First-principles data

AuSnSb7 in P3m1
functional: r²SCAN
conventional cell volume: 261.6 Å³
number of formula units Z: 1

Hf2NiSi2 in Immm
functional: SevenNet-0 (machine-learned potential)
conventional cell volume: 156.6 Å³
number of formula units Z: 2
volume per atom: 15.66 Å³

Cs2AgYI6 in P4/mmm
functional: PET-OMAD-S (machine-learned potential)
conventional cell volume (Z = 1): 431.1 Å³

beta-MoB
functional: r²SCAN
conventional cell volume (8 atoms): 82.65 Å³

YSc2Ge in I4/mcm
functional: r²SCAN
unit cell volume: 374.1 Å³
number of atoms in the cell: 16

half-Heusler ZrCoAs
functional: DFT-LDA
unit cell volume: 187.1 Å³
number of formula units Z: 4
volume per atom: 15.59 Å³

KVO(SO4)2 in P212121
functional: r²SCAN
unit-cell volume (Z = 4): 713.4 Å³

In2B3N3P2 in R3m
functional: rev-vdW-DF2
volume of the conventional unit cell (hexagonal axes): 358.4 Å³
number of formula units Z: 3
volume per atom: 11.95 Å³

δ-U2Ti
functional: r²SCAN
volume of the conventional unit cell: 54.39 Å³
number of atoms in the cell: 3

HgCd3STe3 in Amm2
functional: MACE-MPA-0 (machine-learned potential)
cell volume V: 548.0 Å³
number of atoms in the cell: 16

MgGeSbAs in C2
functional: r²SCAN
unit-cell volume (16 atoms): 445.7 Å³

Ag2FeSnS4 in I-4
functional: r²SCAN
cell volume V (Z = 2): 367.2 Å³

GdOBr in P4/nmm
functional: r2SCAN+rVV10
volume of the conventional unit cell (6 atoms): 122.0 Å³

Sc2Cu2In in P4/mbm
functional: PET-OMAD-S (machine-learned potential)
volume of the conventional unit cell (Z = 2): 174.3 Å³
volume per atom: 17.43 Å³

FePb in P6/mmm
functional: PET-OMat-S (machine-learned potential)
unit cell volume (6 atoms): 121.2 Å³
volume per atom: 20.20 Å³

Ga6AlN3Sb4 in R3m
functional: r²SCAN
cell volume (hexagonal axes): 876.4 Å³
number of formula units Z: 3